Calculated properties

Within AM05, CoFeMnV [F4̄3m, cubic] (remark: doubtful) is found to have a total spin moment per formula unit of 4.79 μB.

Within r²SCAN, Fe6SnGe [P4/mmm] is found to have a total spin moment per formula unit of 15.77 μB.

Within r²SCAN+rVV10, Na3VSe4 [P-421c] is found to have a total spin moment per formula unit of 0.00 μB.

Al₆Be₅Ge₅As₁₆ [P4̄, tetragonal] was studied in HSE06, where its total spin moment per formula unit equals 0.00 μB.

Within r²SCAN+rVV10, AlLi₂CsAs₂ [Ibam, orthorhombic] is found to have a total spin moment per formula unit of 0.00 μB.

Within HSE06, Al₄CdSb₄S [R3m, rhombohedral] is found to have a total spin moment per formula unit of 0.00 μB.

Within r²SCAN, CuRb₂Sb [Cmcm, orthorhombic] is found to have a total spin moment per formula unit of 0.00 μB.

Within optB86b-vdW, NaLi8Sb3 [P-3m1] is found to have a total spin moment per formula unit of 0.00 μB.

Within r²SCAN+U, V₂Co₃O₈ [R3̄m, rhombohedral] is found to have a total spin moment per formula unit of 9.00 μB.

BiSn₂PdBa [I4mm, tetragonal] was studied in r²SCAN, where its total spin moment per formula unit equals 0.00 μB.

Within r²SCAN, Ti₃NaN₄ [Pmmm, orthorhombic] is found to have a total spin moment per formula unit of 0.00 μB.

ZnMgTe₂ [P4̄m2, tetragonal] was studied in HSE06, where its total spin moment per formula unit equals 0.00 μB.

Within r²SCAN+rVV10, Sc15N17 [P4/nmm] is found to have a total spin moment per formula unit of 0.00 μB.

Ni₅Y [P6/mmm, hexagonal] was studied in rSCAN, where its total spin moment per formula unit equals 1.74 μB.

MnTiSr₂O₆ [P4/mmm, tetragonal] was studied in HSE06 (remark: not the ground state), where its total spin moment per formula unit equals 3.00 μB.

Within r²SCAN+rVV10, Bi₃Sn₃Cu₂La₁₀ [P6̄2m, hexagonal] is found to have a total spin moment per formula unit of 5.70 μB.

TaMoCo3Cu [R3m] was studied in LDA (remark: doubtful: the result may owe much to the strain of another method's geometry; another spin order may be lower), where its total spin moment per formula unit equals 1.87 μB.

Within r²SCAN, Na₆SbAsO₆ [Fmm2, orthorhombic] is found to have a total spin moment per formula unit of 0.00 μB.

SnCa₈ [I4/mmm, tetragonal] was studied in r²SCAN, where its total spin moment per formula unit equals 0.00 μB.

α-PtTi was studied in OFR2, where its total spin moment per formula unit equals 0.00 μB.

Within vdW-DF, VCdO₃ [Cmcm, orthorhombic] (remark: other calculations of this phase find no net moment) is found to have a total spin moment per formula unit of 1.00 μB.

TaCrN2 [P3m1] was studied in PBE (remark: another spin order may be lower), where its total spin moment per formula unit equals 1.37 μB.

Within r²SCAN, MnCl₂ [I4̄2d, tetragonal] is found to have a total spin moment per formula unit of 0.00 μB.

Li4Se [I41/amd] was studied in r²SCAN, where its total spin moment per formula unit equals 0.00 μB.

Within r²SCAN+U+rVV10, MnAgRbBr₆ [P312, trigonal] is found to have a total spin moment per formula unit of 3.00 μB.

Within PBE, Ga₇Fe₂La₃ [Cmmm, orthorhombic] is found to have a total spin moment per formula unit of 0.00 μB.

Cu₂RhPt [Fm3̄m, cubic] was studied in PBEsol (remark: another spin order may be lower), where its total spin moment per formula unit equals 0.94 μB.

Within r²SCAN, BiRbF₆ [P6₃/mmc, hexagonal] is found to have a total spin moment per formula unit of 0.00 μB.

Ga₂InCa₈ [C2/m, monoclinic] was studied in r²SCAN, where its total spin moment per formula unit equals 0.80 μB.

SrCrF4 [Cmc21] was studied in r²SCAN+rVV10, where its total spin moment per formula unit equals 0.00 μB.

Ba2CuF6 [Cmce] was studied in PBEsol (remark: the magnetic order is undecided), where its total spin moment per formula unit equals 1.00 μB.

Mn3SiO5 [C2/m] was studied in PBE+U, where its total spin moment per formula unit equals 0.00 μB.